Simulation summary

| Crystal | Symmetry | System | Functional | Result |
|---|---|---|---|---|
| δ-TiH2 | Fm-3m | - | DFT-r2SCAN | density of states N(E) averaged over approximately EF ± 0.2 eV 0.556 states/eV per atom; average Fermi velocity 1.972 10⁵ m/s |
| ScAl₃ | Pm3̄m | with the lattice vectors of ScPt₃ | DFT (LDA) | density of states N(E) averaged over approximately EF ± 0.2 eV 0.269 states/eV per atom; average Fermi velocity 8.424 10⁵ m/s |
| Zr₂RuSi | P6₃/mmc | - | AM05 | density of states N(E) averaged over approximately EF ± 0.2 eV 0.748 states/eV per atom |
| ZrIn | P4/nmm | - | rVV10 | density of states N(E) averaged over approximately EF ± 0.2 eV 1.340 states/eV per atom; average Fermi velocity 3.013 10⁵ m/s |